Q: What does GGA-PBEsol give for In2Ga5P3As4 [R3m]?
A: The conventional cell volume (hexagonal axes) is 968.6 Å³ and the number of formula units Z is 3.